Simulation summary

We ran a photovoltaic cell's simulation (drift-diffusion, with HSE06's gap and AMSET on r2SCAN's bands) on ordered AgInTe1.5S0.5 (#5) and found that its η_cell under solar irradiation is 11.8 %, its FF under sunlight is 67 %, its short-circuit responsivity under the solar spectrum is 444 mA/W and its open-circuit voltage (VOC) in sunlight is 0.40 V.